Calculated properties

BeGeN₂ [I4̄2d] was studied in DFT (PBEsol), where its frequency of the lowest Γ-point optical mode (negative values denote imaginary frequencies) equals 256.3 1/cm, its mean high-frequency relative permittivity equals 5.281, its mean linear thermal expansivity at 300 K equals 3.712 ppm/K, its Grüneisen constant γ at 300 K equals 0.846, its isobaric heat capacity Cp at T = 300 K equals 59.24 J/(mol K) and its S_298.15 equals 42.32 J/(mol K).
In₄As₃Bi [P4̄3m] was studied in PET-OMAD-S (machine-learned potential), where its frequency of the lowest Γ-point optical mode (negative values denote imaginary frequencies) equals 34.41 1/cm, its mean linear thermal expansivity at 300 K equals 6.989 ppm/K, its Grüneisen constant γ at 300 K equals 0.748, its isobaric heat capacity Cp at T = 300 K equals 192.96 J/(mol K) and its S_298.15 equals 340.40 J/(mol K).
Y₃Al [Pm3̄m] was studied in r2SCAN meta-GGA, where its frequency of the lowest Γ-point optical mode (negative values denote imaginary frequencies) equals 115.3 1/cm, its mean linear thermal expansivity at 300 K equals 13.23 ppm/K, its Grüneisen constant γ at 300 K equals 1.337, its isobaric heat capacity Cp at T = 300 K equals 101.08 J/(mol K) and its S_298.15 equals 162.64 J/(mol K).
When CdGa2S4 (I-4) is measured, the heat capacity is 162 J/(mol K) (300 K) and the standard entropy is 226.1 J/(mol K) (298 K, heat capacity integration). Within PET-OMAD-S (machine-learned potential), defect chalcopyrite CdGa₂S₄ is found to have a frequency of the lowest Γ-point optical mode (negative values denote imaginary frequencies) of 81.34 1/cm, a mean linear thermal expansivity at 300 K of 7.330 ppm/K, a Grüneisen constant γ at 300 K of 0.527, an isobaric heat capacity Cp at T = 300 K of 158.06 J/(mol K) and a S_298.15 of 215.11 J/(mol K).